Computed values

* tetragonal AuPd2Fe (P4/mmm, no. 123): r2SCAN enthalpy of formation -0.14 eV per atom